| formula | space group | method | cell volume per atom [Å³/atom] |
|---|---|---|---|
| ZrAsP | #62 | r²SCAN | 18 |
| CrBaF5 | #19 | r2SCAN+U | 14 |
| ordered MnSn0.5Ge0.5 | #44 | r²SCAN | 18 |
| Ti2Ge | #139 | r²SCAN | 16 |